Computed values

According to r2SCAN meta-GGA, hexagonal AgCo3 [P-6m2, #187] has an elastic stiffness c12 of 138.3 GPa, an elastic stiffness c13 of 103.3 GPa, an elastic stiffness c33 of 271.2 GPa, an elastic stiffness c44 of 49.98 GPa, a max. atomic spin moment m_s of 1.968 Bohr magnetons and a Poisson's ratio (Hill) of 0.334.
At the GGA-PBEsol level, tetragonal MnHfSc2 [P4/mmm, #123] shows an elastic stiffness c12 of 67.89 GPa, an elastic stiffness c13 of 67.06 GPa, an elastic stiffness c33 of 82.06 GPa, an elastic stiffness c44 of 46.30 GPa, a max. atomic spin moment m_s of 1.774 Bohr magnetons and a Poisson's ratio (Hill) of 0.335.